Simulation summary

r²SCAN+rVV10 run on potassium sodium gadolinium bromide (KNa₂GdBr₆) in R3 finished: saturation magnetization = 0.25 T
DFT (r2SCAN) run on SrPdAg4 in P-6m2 finished: lattice constant a = 5.612 Å, unit cell dimension c = 4.580 Å, mass per unit volume = 8.313 g cm⁻³, average nearest-neighbour interatomic distance = 2.871 Å